monoclinic Ni4CdSb (C2/m)
functional: r2SCAN+rVV10
ΔE_f: 0.06 eV atom⁻¹

cubic PdCu4Sb (F-43m), at 12 GPa
functional: r2SCAN+rVV10
computed energy band gap: 0.00 eV

MnF3 (P42/mnm)
functional: HSE06
computed smallest direct band-gap energy E_g,dir: 3.25 eV

tetragonal CuAl3As2Se2 (P-4m2), arsenic vacancy (V_As)
functional: r2SCAN with HSE06 band edges
remark: further charges may be stable
luminescence band width at 300 K for capture of a hole by the defect with charge 0: 0.34 eV

monoclinic Cs3SmP2S8(101) slab (P2_1/c), outermost layer Cs (out of CsS), subsurface half a plane of S, S, S (out of CsS), CsS, 2 P (out of CsP2S), CsS (out of CsP2S), Sm, 2 S, Cs (out of CsS), 2 S, half a plane of S, S, S (out of CsS) and 2 S
functional: r2SCAN+rVV10
remark: 4f levels left out
energy of occupied surface states above the valence band maximum: 0.20 eV
tensile surface stress τ averaged over in-plane directions: 0.1 N/m

m-HfO2, tin–lutetium defect pair (Sn_Hf–Lu_Hf)
functional: HSE06
remark: shallow levels aren't counted
upper limit of the stable charge-state range: 1 e
minimum stable charge: -3 e

(SnO2)0.844(In2O3)0.156 glass
functional: r2SCAN+rVV10
remark: a learned potential made the glass
mean Born charge of In: 3.44 e
mean Born charge of O: -2.11 e
mean Born charge of Sn: 4.11 e

boehmite (AlO(OH)) (Cmc2_1)
functional: r2SCAN+rVV10 and r2SCAN
stiffness matrix element C11: 362 GPa
stiffness matrix element C12: 20.9 GPa
stiffness matrix element C13: 91.4 GPa
stiffness matrix element C22: 133 GPa
stiffness matrix element C23: 75.1 GPa
stiffness matrix element C33: 332 GPa

LuVPO (Pmma), -1% biaxial strain in the (100) plane
functional: r2SCAN
average volume per atom: 16.7 Å³ per atom

tetragonal Zr2InGa (P4/mmm)
functional: r2SCAN
remark: metallic, and in good metals electrons carry most of the heat
B/G: 1.93
longitudinal speed of sound: 4.89 km s⁻¹
transverse elastic wave velocity v_t: 2.71 km s⁻¹
Debye-averaged speed of sound: 3.02 km s⁻¹
θ_Debye: 329 K
κ_L,min: 0.77 W m⁻¹ K⁻¹

Mo2GaC MAX phase (P63/mmc), interstitial C
functional: r2SCAN
binding energy of an extra carbon atom to the host lattice: -1.26 eV
volume occupied by a single inserted C atom: 6.0 Å3
change in total magnetic moment of the cell on adding one C atom: 0.00 μ_B

cubic La7In (Fm-3m), +3% uniaxial strain along [110]
functional: r2SCAN
lowest q = 0 optical phonon frequency ν_opt (minus sign if imaginary): -31.04 1/cm

hexagonal Sc5Ru3 (P6_3/mcm)
functional: r2SCAN
reflectance at 450 nm: 59 %
reflectance at 550 nm: 57 %
reflectance at 633 nm: 58 %
reflectance at 650 nm: 58 %

orthorhombic Cr3Mn (Immm)
functional: r2SCAN
avg. Bader vol. (Cr): 13.5 Å3
avg. Bader vol. (Mn): 13.9 Å3

trigonal Na2TiF6 (P321), holes
functional: r2SCAN + SOC
remark: The holes are so heavy that they may hop rather than move in bands, which the calculation assumes
thermoelectric power (TEP) at 900 K with doping of 1e+18 per cubic centimetre: 942 μV K⁻¹
thermoelectric power (TEP) at 900 K with doping of 1e+19 per cubic centimetre: 744 μV K⁻¹
thermoelectric power (TEP) at 900 K with doping of 1e+20 per cubic centimetre: 546 μV K⁻¹
thermoelectric power (TEP) at 900 K with doping of 1e+21 per cubic centimetre: 348 μV K⁻¹

orthorhombic MgAl2O4 (Cmcm), self-trapped hole
functional: r2SCAN
polaron stabilization energy: 0.88 eV
height of the level above the top of the valence band: 2.38 eV
distortion energy E_dist: 1.50 eV
hopping barrier: 0.05 eV